Simulation summary

AlGaTe2 [P-6m2] was studied in r²SCAN and r²SCAN+rVV10 (remark: signs depend on the cell's orientation), where its Pockels tensor component r22 equals 2.14 pm/V.

Measurements on Ag (Fm-3m) find a work function of 4.7 eV (clean surface). Within BEEF-vdW, hcp metallic silver(10-11) [P6_3/mmc] (10.9 Å thick) is found to have an electron work function of 4.47 eV.

Within r2SCAN meta-GGA, Ba2Mg3AgGe4 [P-4m2] is found to have a spectral extent of optical hyperbolicity of 0.34 eV and a mean imaginary part of the interband dielectric function from 800 to 2500 nm of 19.

Mo7Mn [R-3m] was studied in r2SCAN meta-GGA, where its magnetic moment equals 0.00 Bohr magnetons per atom.